First-principles data

Formula  Space group  Case  Method  Remark  Result
HfZrO<sub>4</sub> (HZO)  Pc  W-on-Hf substitution next to a missing O atom, ordered alloy phase  hybrid DFT (HSE06)  some electrons of W_Hf–v_O(-3) may be the host's own  transition level above valence band (-2/-3) 4.93 eV; transition level below conduction band (-2/-3) 0.65 eV
Ca<sub>4</sub>SrO<sub>5</sub>  C2/m  missing O atom, 2c position, (x, y, z) = (0, 0, 0.5), growth chemical potentials minimizing the defect's E<sub>form</sub>  r²SCAN with HSE06 band edges  further charges may be stable  formation energy with Fermi level at valence band top (charge +2) -4.95 eV; formation energy with Fermi level at valence band top (charge +1) -2.65 eV; formation energy with Fermi level at valence band top (charge 0) 1.28 eV
Pt<sub>3</sub>CaO<sub>6</sub>  Cmmm  Cl-on-O substitution, frac. coords [0.21, 0.37, 0], Wyckoff 8p  DD-RSH-CAM  -  transition level above valence band (+1/0) 0.63 eV; transition level below conduction band (+1/0) 0.60 eV
RhFeLaSi<sub>2</sub>  I-4m2  -  DFT (r2SCAN)  -  elastic constant (C11) 205 GPa; elastic constant (C12) 85.8 GPa; elastic constant (C13) 72.1 GPa; elastic constant (C33) 142 GPa; elastic constant (C44) 88.4 GPa; elastic constant (C66) 68.0 GPa
AuTiSc<sub>2</sub>C  P4/mmm  external pressure of 4 GPa  DFT (PBEsol)  without LO-TO splitting  highest zone-center phonon frequency 566 cm⁻¹
PdNi<sub>5</sub>Fe<sub>6</sub>  Cmmm  -  DFT (r2SCAN)  -  nearest neighbours (Ni–Ni) 2.48 Å; nearest neighbours (Fe–Ni) 2.49 Å; nearest neighbours (Ni–Pd) 2.57 Å
Cu<sub>3</sub>BaO<sub>4</sub>  Cmmm  Cu 2p, reference: copper, in space group 225  DFT (r2SCAN)  Divalent Cu's line probably comes out about 2 eV too low, so even the shift's sign may be wrong  initial state part of the shift 0.14 eV
amorphous Al50Si50 oxynitride with 19% N  -  -  r²SCAN+rVV10  a learned potential made the glass  Cahill-Pohl minimum thermal conductivity at 300 K 1.3 W/(m K); Cahill-Pohl minimum thermal conductivity at high temperature 1.7 W/(m K); longitudinal speed of sound 7.43 km/s; transverse speed of sound 4.24 km/s
Al<sub>3</sub>InAs<sub>4</sub>  P-43m  Mg-on-In substitution  r²SCAN with HSE06 band edges  -  transition level above valence band (0/-1) 0.09 eV; transition level below conduction band (0/-1) 2.09 eV
Al<sub>2</sub>ZnTe<sub>2</sub>Se<sub>2</sub>  C2  at 300 kelvin  r²SCAN+rVV10  -  lattice thermal conductivity within one 100 nm grain (a) 4.0 W/(m K); lattice thermal conductivity within one 100 nm grain (b) 3.5 W/(m K); lattice thermal conductivity within one 100 nm grain (c) 3.7 W/(m K)
Bi<sub>2</sub>Sc<sub>2</sub>BaS  P4/mmm  (0 0 1) facet, a half layer of Ba termination above Bi  r²SCAN+rVV10  -  work function 2.5 eV
Na3Er3ThTe8  R-3m  -  r²SCAN+rVV10  4f levels left out  computed band gap 1.5 eV
Ni2IrPd  No. 47  -  r²SCAN + spin-orbit coupling  -  orbital moments (spins along b, Ni) 0.049 μB
InNi<sub>4</sub>CuSe<sub>8</sub>  F-43m  -  DFT (r2SCAN)  -  log moment slope with log volume 0.71; hydrostatic bulk modulus 80.7 GPa
AlGa<sub>5</sub>Zn<sub>6</sub>  C2/m  -  DFT (r2SCAN)  -  electrons per atom (filled shells, Al 3p) 2.6; band centre from the Fermi level (filled shells, Al 3p) -4.29 eV
Sc<sub>2</sub>Mg<sub>2</sub>Te<sub>5</sub>  P6<sub>3</sub>/mmc  -  r²SCAN+rVV10  -  volume 28 Å³ per atom
In<sub>2</sub>Ir<sub>3</sub>Li<sub>3</sub>  P-4m2  -  r²SCAN+rVV10  -  volume 15 Å³ per atom
AgCu2PdF8  C2/m  -  r²SCAN+U  -  states at the Fermi level per eV per atom of its element (Ag 4d) 0.74; states at the Fermi level per eV per atom of its element (Cu 3d) 0.059; states at the Fermi level per eV per atom of its element (Pd 4d) 0.87; states at the Fermi level per eV per atom of its element (F 2p) 0.13
Pa<sub>2</sub>N<sub>3</sub>Cl  C2/m  -  r²SCAN+rVV10  -  energy above hull 0.0 meV/atom; cohesive energy 6.98 eV/atom; density 8.65 g/cm³; formation energy with spin-orbit coupling -2.101 eV/atom
monoclinic zirconia(110) grown on zinc pyrovanadate (110)  -  -  r²SCAN+rVV10 with HSE06 band edges  -  valence offset (film less substrate) 0.402 eV; conduction offset (film less substrate) 2.15 eV
C<sub>13</sub>H<sub>14</sub>ClN<sub>5</sub>  P-1  -  hybrid DFT (HSE06)  -  computed least direct gap 3.27 eV; computed band gap with spin-orbit coupling 3.27 eV
MnAu  P4/mmm  -  DFT (r2SCAN)  -  interband ε2 (3 eV) 15; interband ε2 (5 eV) 6.2
Y<sub>4</sub>PNS<sub>2</sub>  P2/m  -  DFT (r2SCAN)  -  volume 20 Å³ per atom
Zn<sub>2</sub>Mg<sub>2</sub>CsP<sub>3</sub>  Pmmm  -  DFT (r2SCAN)  -  mean electron effective mass 0.31 electron masses